Calculated properties

- Bi2Ti2O7 (space group C2/m): DFT (r2SCAN) hole mass (at 29° from the normal to the ab plane) 0.86 m_e, hole mass (at 29° from a) 2.8 m_e, hole mass (along b) 8.5 m_e
- Bi$_{2}$O$_{3}$ (bismuth oxide) (space group P2$_{1}$/c, #14): DFT (r2SCAN) hole mass (at 12° from the normal to the bc plane) 1.6 m_e, hole mass (at 12° from c) 2.8 m_e, hole mass (along b) 2.9 m_e
- Ag1 Ba1 Br1 Te1 (space group P4/nmm, #129): r2SCAN+rVV10 hole mass (in the ab plane) 1.4 m_e, hole mass (along c) 0.53 m_e
- Na$_{2}$CrZr$_{2}$Se$_{6}$ (sodium chromium zirconium selenide) (space group C2/m, #12): DFT (r2SCAN) hole mass (along b) 2.1 m_e, hole mass (at 10° from a) 2.3 m_e, hole mass (at 10° from the normal to the ab plane) 8.1 m_e
- Ca$_{3}$Fe$_{4}$Mo$_{6}$O$_{24}$ (calcium iron molybdenum oxide) (space group P$\bar{1}$, #2): r2SCAN+U hole mass (at 7° from [111]) 2.9 m_e, hole mass (at 17° from [10−1]) 6.4 m_e, hole mass (at 16° from b) 13 m_e
- Cs3Mg2HgF9 (space group P-3m1): DFT (r2SCAN) hole mass (in the ab plane) 5.2 m_e, hole mass (along c) 14 m_e
- CsCoScTe$_{3}$ (cesium cobalt scandium telluride) (space group Cmcm, #63): r2SCAN+rVV10 hole mass (along c) 0.32 m_e, hole mass (along a) 0.42 m_e
- Sr6CaMn4O13 (space group P21): r2SCAN+U hole mass (at 2° from c) 13 m_e
- Na2PuGeS4 (space group P2/m): DFT (r2SCAN) hole mass (at 3° from a) 0.58 m_e, hole mass (along b) 1.5 m_e, hole mass (at 3° from the normal to the ab plane) 5.6 m_e
- K$_{2}$SrTiO$_{4}$ (potassium strontium titanium oxide) (space group Pmn2$_{1}$, #31): DFT (r2SCAN) hole mass (along b) 12 m_e, hole mass (along a) 15 m_e, hole mass (along c) 35 m_e
- C$_{7}$H$_{3}$Cl$_{2}$N (space group C2/m, #12): r2SCAN+rVV10 hole mass (along c) 3.2 m_e, hole mass (along b) 20 m_e
- Cl8 H2 Nb1 Tl1 (space group P$\bar{1}$, #2): r2SCAN+rVV10 hole mass (at 14° from the normal to the ac plane) 1.6 m_e, hole mass (at 13° from a) 2.4 m_e, hole mass (at 5° from the normal to the ab plane) 12 m_e
- RaWO$_{4}$ (radium tungsten oxide) (space group I4$_{1}$/a, #88): DFT (r2SCAN) hole mass (in the ab plane) 4.0 m_e, hole mass (along c) 11 m_e
- Li$_{3}$Sc$_{3}$TiSe$_{8}$ (lithium scandium titanium selenide) (space group R$\bar{3}$m, #166): DFT (r2SCAN) hole mass (in the ab plane) 0.33 m_e, hole mass (along c) 4.2 m_e
- B2 O6 Tl3 Y1 (space group P$\bar{3}$m1, #164): DFT (r2SCAN) hole mass (in the ab plane) 1.9 m_e
- LiNd5S8 (space group I-4): DFT (r2SCAN) hole mass (in the ab plane) 0.82 m_e, hole mass (along c) 3.6 m_e
- Ag1 Ba1 O8 S2 (space group P$\bar{1}$, #2): DFT (r2SCAN) hole mass (at 25° from [1−10]) 5.5 m_e, hole mass (at 30° from the normal to the bc plane) 6.2 m_e, hole mass (at 2° from [011]) 13 m_e
- Na$_{3}$Ni$_{2}$FeO$_{6}$ (sodium nickel iron oxide) (space group C2/m, #12): r2SCAN+U hole mass (along b) 3.7 m_e, hole mass (at 10° from a) 10 m_e, hole mass (at 10° from the normal to the ab plane) 39 m_e
- NaSiON (space group Pca21): DFT (r2SCAN) hole mass (along a) 2.1 m_e, hole mass (along c) 4.3 m_e, hole mass (along b) 7.8 m_e
- Ca1 Ge1 Se2 (space group P2$_{1}$/m, #11): r2SCAN+rVV10 hole mass (along b) 0.14 m_e, hole mass (along a) 0.40 m_e, hole mass (normal to the ab plane) 23 m_e
- Br1 I1 (space group Cmcm, #63): r2SCAN+rVV10 hole mass (along c) 0.59 m_e, hole mass (along b) 2.6 m_e, hole mass (along a) 4.1 m_e
- C2 Cu1 N2 S2 (space group P$\bar{1}$, #2): r2SCAN+rVV10 hole mass (at 4° from the normal to the bc plane) 1.0 m_e, hole mass (at 4° from b) 2.4 m_e, hole mass (at 2° from the normal to the ab plane) 27 m_e
- Cs2ZnSiS4 (space group Fddd): r2SCAN+rVV10 hole mass (along a) 0.86 m_e, hole mass (along c) 2.3 m_e, hole mass (along b) 7.7 m_e
- Cr1 Mo2 S4 Se2 (space group R3m, #160): r2SCAN+rVV10 hole mass (in the ab plane) 0.81 m_e, hole mass (along c) 1.4 m_e